Within PET-MAD, on a structure that it relaxed and DFT didn't, the (1 1 1) face of half-Heusler NiTiSb is found to have a C adsorption energy from a machine-learned potential (structure relaxed with the same potential) of 2.28 eV, an adsorption energy E_ads of CO (structure optimized and energy computed with a machine-learning interatomic potential) of -2.41 eV and a ΔE_ads(C) − ΔE_ads(CO) (MLIP energies, MLIP-relaxed geometry) of 4.69 eV.